Ag4HgGe2S7 (Cc, monoclinic), Hg 4f core level, reference: mercury, in space group 166
functional: r²SCAN
binding energy with respect to the top of the valence band: 99.80 eV
core-level binding energy shift: -0.10 eV
ΔBE (initial-state contribution): -0.76 eV
final-state part of the XPS binding energy shift: 0.66 eV

Pt5Zn2Ge (Pbam, orthorhombic)
functional: r²SCAN
mean atoms-in-molecules (AIM) basin volume for Pt: 17.3 Å³
mean atoms-in-molecules (AIM) basin volume for Zn: 9.8 Å³
mean atoms-in-molecules (AIM) basin volume for Ge: 11.3 Å³

brannerite-type zinc metavanadate (C2/m, monoclinic)
functional: r²SCAN
average phonon frequency of the Zn atoms: 143 cm-1
average phonon frequency of the V atoms: 383 cm-1
average phonon frequency of the O atoms: 445 cm-1

Ca2BN2 (I4/mmm, tetragonal)
functional: r²SCAN
number of electrons per f.u. not assigned to any atom: 0.13